Calculated properties

With HSE06 (on a learned potential's structures, which DFT didn't relax again where its forces were small, with any size correction from that potential's own relaxations, and in HSE06's lattice), we obtain for ordered Ga0.5Al0.5N (P3m1) a migration barrier for interstitial Cu along the easiest path, by HSE06 of 0.811 eV.